Calculated properties

BiSnTe [P-3m1] | r²SCAN+rVV10 | net magnetic moment μ 0.0 μB per atom